DFT results

PET-OMat-S (machine-learned potential) run on Rb2K2CdP2 [No. 166] finished: min. optical phonon freq. at Γ (imag. as negative) = 44.86 cm^-1, Tr(κL)/3 at 300 K = 0.606 W m-1 K-1, κL perpendicular to c at 300 K = 0.591 W m-1 K-1, κph ∥ c at 300 K = 0.635 W m-1 K-1, mean phonon thermal conductivity κph at 300 K, excluding phonon-isotope scattering = 0.607 W m-1 K-1
DFT-HSE06 run on WSi5C6 [No. 156] finished: min. optical phonon freq. at Γ (imag. as negative) = 78.25 cm^-1
DFT-PBEsol run on KLaTi2O6 [Fm-3m] finished: min. optical phonon freq. at Γ (imag. as negative) = -162.3 cm^-1, ⟨ε∞⟩ = 6.770, mean long-wavelength refractive index = 2.602, optical anisotropy Δn (ne − no) = 0.000
DFT-r2SCAN run on AgMg2GaO4 [I-42m], +2.25% shear strain between [001] and [100] finished: min. optical phonon freq. at Γ (imag. as negative) = 88.63 cm^-1
DFT-r2SCAN run on YSbV2O8 [No. 119] finished: min. optical phonon freq. at Γ (imag. as negative) = -108.7 cm^-1, ⟨ε∞⟩ = 5.268, mean long-wavelength refractive index = 2.295, optical anisotropy Δn (ne − no) = 0.323
MACE-MPA-0 (machine-learned potential) run on MgLa3Y2 [No. 123] finished: min. optical phonon freq. at Γ (imag. as negative) = 50.19 cm^-1
MACE-MPA-0+D3(BJ) (machine-learned potential) run on ordered In0.75Ga0.25Se [No. 160], -0.8% [11-20] uniaxial strain finished: min. optical phonon freq. at Γ (imag. as negative) = 17.70 cm^-1
PET-OMat-S (machine-learned potential) run on SnGe5Si2 [Pmm2] finished: min. optical phonon freq. at Γ (imag. as negative) = 67.37 cm^-1